Calculated properties

Within DFT (PBEsol), AlB4N5 (I-4m2, tetragonal) is found to have a birefringence (extraordinary less ordinary index) of 0.006.
Within DFT (PBEsol), Mg7BeSe8 (P3m1) is found to have a birefringence (extraordinary less ordinary index) of 0.025.